* Ag4S4Ti [I-42m, tetragonal]: r²SCAN main component V_zz of the EFG tensor at Ti 0.86 ×10²¹ V/m², η_Q(Ti) 0.00, Ti quadrupolar coupling constant C_Q (absolute value) 5.12 MHz, frequency of the uppermost Ti NQR line 1.10 MHz, main component V_zz of the EFG tensor at S -1.47 ×10²¹ V/m², η_Q(S) 0.22
* Pd(111) on MgO(110) (rock salt structure): r2SCAN+rVV10 (remark: this method failed a lab check: a work of adhesion's change between two substrates) work of separation 2.08 J m-2, interfacial work of adhesion (bounded above by 2γ of the metal) 2.08 J m-2, wetting angle θ 84 ° [measured: Pd on MgO: work of adhesion = 1.11 J/m² ((100) face, solid metal particles, ultrahigh vacuum, HRTEM particle shape)]
* GeMoTi [Pnma, orthorhombic]: r²SCAN main component V_zz of the EFG tensor at Ti 2.28 ×10²¹ V/m², η_Q(Ti) 0.45, Ti quadrupolar coupling constant C_Q (absolute value) 13.6 MHz, frequency of the uppermost Ti NQR line 2.86 MHz, main component V_zz of the EFG tensor at Mo -6.24 ×10²¹ V/m², η_Q(Mo) 0.10
* Ba4GdCo3O12 [Cm]: r2SCAN+U shifted to the HSE06 gap computed onset–gap separation (E_onset − E_gap) 0.21 eV, optical absorption edge at 10 μm⁻¹ (direct transitions only) 2.28 eV, absorption coefficient at 589 nm from direct transitions 4.2 per μm, limiting efficiency of a 0.5-micrometre-thick solar cell based on the direct absorption spectrum 20.3 %